First-principles data

Calculations on rock salt strontium monosulfide with r2SCAN+rVV10 yield a mass per unit volume of 3.65 g cm⁻³, an energy above the lowest-energy combination of other phases of -387 meV/atom and a cohesive energy per atom of 4.99 eV/atom. In the lab, it shows a density of 3.7 g/cm³ (NaCl type) and a cohesive energy of 910 kJ/mol (heats of formation).

Calculations on CB electrons in lithium yttrium borohydride (P-42m, No. 111) with HSE06 + SOC yield a Seebeck coefficient α for a doping density of 1e+18/cm³ at 900 K of -777 μV/K, a Seebeck coefficient α for a doping density of 1e+19/cm³ at 900 K of -579 μV/K, a Seebeck coefficient α for a doping density of 1e+20/cm³ at 900 K of -381 μV/K and a Seebeck coefficient α for a doping density of 1e+21/cm³ at 900 K of -186 μV/K.

Calculations on CrMgCaO4F (C2/c, No. 15) with r2SCAN+U yield a m*_DOS (electrons) of 6.8 m₀, a Nc at 300 K of 4.4e+20 cm^-3, a CB1–CB2 separation within the CBM spin channel of 0.88 eV, a mh* of 13 m₀, a density of states effective mass of holes of 19 m₀ and an effective density of states at the valence band edge at 300 K of 2e+21 cm^-3.

Calculations on AlYCO (P63mc, No. 186) with DFT (r2SCAN) (remark: signs depend on the cell's orientation) yield a piezoelectric constant e15 of -0.19 C/m², a piezoelectric constant e31 of -0.49 C/m² and a piezoelectric constant e33 of 1.98 C/m².

Calculations on the (0001) surface of Er2O2Se (P-3m1) (ending in O over Er) with DFT (r2SCAN) yield a surface formation energy of 1.20 J m⁻².

With DFT (r2SCAN), we obtain for Mg3CaSi4O12 (C2, No. 5) a F_vib(50 K) of 91 meV/atom, a F_vib(100 K) of 90 meV/atom, a F_vib(200 K) of 85 meV/atom, a F_vib(298 K) of 73 meV/atom, a F_vib(600 K) of 8 meV/atom and a F_vib(1000 K) of -132 meV/atom.

Calculations on a (010) slab of copper(II) hexafluoroantimonate (P-1, No. 2) (terminated by half a plane of Cu over 6 F, from the bulk band edges) with r2SCAN+rVV10 yield a surface IP of 9.27 eV.

With DFT (r2SCAN), we obtain for Pt3Co3Ti2 (Pmmm, No. 47) an avg. Bader vol. (Ti) of 8.8 Å³, an avg. Bader vol. (Co) of 11.6 Å³ and an avg. Bader vol. (Pt) of 18.3 Å³.

With DFT (r2SCAN), we obtain for a (01-15) slab of ordered Zr0.5Ti1.5C (R-3m, No. 166) a surface formation energy of 2.44 J m⁻².

With DFT (r2SCAN), we obtain for amorphous Ta39Zr31Hf30 oxide (remark: a learned potential made the glass) a total dielectric constant (electronic + ionic) of 19.280.

Calculations on PbFe3P4O14 (P21/c, No. 14) with r2SCAN+U yield an elastic constant C46 of -2.3 GPa.

With DFT (r2SCAN), we obtain for Hf3C2P (P63/mmc, No. 194) a mean atomic volume of 14.2 Å3/atom.

Calculations on AlGaZrSc (P2/m, No. 10) with DFT (r2SCAN) yield an EFG tensor eigenvalue Vzz for Al of -2.78 ×10²¹ V/m², an asymmetry parameter η of the Al EFG tensor of 0.27, an absolute value of the nuclear quadrupole coupling constant of aluminum of 9.86 MHz and a highest Al NQR frequency of 2.92 MHz.

With r2SCAN+U, we obtain for NaCeO2 (I41/amd) a Ce 5d orbital occupancy per atom of 1.3, a centroid of the occupied Ce 5d PDOS (E_VBM = 0) of -4.61 eV, a Ce 4f orbital occupancy per atom of 1.2, a centroid of the occupied Ce 4f PDOS (E_VBM = 0) of -0.41 eV, an O 2p orbital occupancy per atom of 4.9 and a centroid of the occupied O 2p PDOS (E_VBM = 0) of -4.08 eV.

Calculations on Ni6CuS8 (R-3, No. 148) with DFT (r2SCAN) yield a Drude plasma frequency of 1.39 eV, a Fermi velocity vF (rms) of 1.93 ×10⁵ m/s, a ρλ of 53.0 ×10⁻¹⁶ Ω m², a smallest principal plasma frequency of 1.20 eV, a plasma frequency along the direction where it is highest of 1.48 eV and a product of resistivity and electron mean free path along the most favourable axis of 48.3 ×10⁻¹⁶ Ω m².

Calculations on MnCa2As2 (Cmc21, No. 36) with hybrid DFT (HSE06) yield a calculated smallest valence-to-conduction band separation at the same k-point of 2.04 eV.

Calculations on a film of sodium fluoride (100) on GeAsSe(001) with r2SCAN+rVV10 yield a W_sep of 0.198 J m⁻², a shortest distance across the interface of 3.10 Å and an interface dipole (ID) of -0.237 eV.

Calculations on zirconium digermanide (Cmcm, No. 63) with DFT (r2SCAN) yield an average linear CTE at 100 K of 6.6 ppm/°C, an average linear CTE at 200 K of 9.4 ppm/°C, an average linear CTE at 300 K of 10.1 ppm/°C, an average linear CTE at 400 K of 10.4 ppm/°C, an average linear CTE at 500 K of 10.5 ppm/°C and an average linear CTE at 700 K of 10.7 ppm/°C.

With DFT (r2SCAN), we obtain for NaPuMoO8S (I-4, No. 82) a magnetisation μ0M of 0.38 T.

With DFT (r2SCAN), we obtain for NiYSiN (P4/nmm, No. 129) a mean atomic volume of 13.5 Å3/atom.

Calculations on Zn3Mg4O7 (R3m, No. 160) (biaxially strained by -4.5% in the (11-20) plane, cell otherwise fixed) with BLYP yield a calculated Eg^dir of 3.140 eV.

With DFT (r2SCAN), we obtain for alpha-PbO2-type magnesium dihydride a frequency ω of the strongest infrared-active mode of 603 cm⁻¹, an absolute infrared intensity of the most intense band of 1054 km/mol, a sum of infrared (IR) band intensities of 5779 km/mol and a highest infrared-active longitudinal optical mode frequency of 1413 cm⁻¹.

With DFT (r2SCAN), we obtain for DyCoGa (Pnma) a mean atomic volume of 17.9 Å3/atom.

Calculations on Ti2HfS5Se (P3m1, No. 156) with optPBE-vdW yield an average DOS within approximately ±0.2 eV of the Fermi level of 0.157 states/eV per atom.

With DFT (r2SCAN), we obtain for Mo on W's site in amorphous WO3 (mean over sites, Fermi level at the valence band's top, against bcc Mo and bcc W) (remark: the same calculation in HSE06 failed its lab check; a learned potential made the glass) a formation energy in charge state +1 of 0.71 eV, a formation energy in charge state 0 of 0.79 eV, a formation energy in charge state -1 of 3.33 eV and a formation energy in charge state -2 of 6.09 eV.

Calculations on a H interstitial defect (H_i) in V4Bi6CaO20 (P-1, No. 2) (under the most favorable growth conditions for the defect) with r2SCAN with HSE06 band edges yield a midgap formation energy of 0.27 eV.

With r2SCAN+rVV10, we obtain for a (310) slab of BiAuNa2 (Cmcm, No. 63) (terminated by Na over Bi, Na and 2 Au, from the bulk band edges) a surface IP of 2.65 eV.

With DFT (r2SCAN), we obtain for Ca4N2ClF (R-3m) a magnetic moment of 0.00 μB per atom.

Calculations on Mg3Pt6CoNi2 (C2/m) with PBEsol+DMFT yield a maximum PM-phase persistent d-shell moment of 1.757 μB and a largest instantaneous d-shell moment m_inst of 1.955 μB.

With r2SCAN+rVV10, we obtain for InRb2CsI4 (P2/m, No. 10) a NN In–I separation of 3.57 Å, a NN Rb–I separation of 3.58 Å and a NN Cs–I separation of 3.73 Å.

Calculations on MgSrBaTeO6 (F-43m, No. 216) with DFT (r2SCAN) yield a clamped-ion dielectric permittivity ε(∞) of 3.60, an ionic dielectric constant of 13.5, a refractive index of 1.90, a n_max − n_min of 0.000, a below-bandgap Fresnel reflectance of 0.096 and an electronic dipole polarizability of 14.4 Å³ per formula unit.

Calculations on yttrium metaborate (P1, No. 1) with hybrid DFT (HSE06) yield a calculated smallest valence-to-conduction band separation at the same k-point of 7.25 eV.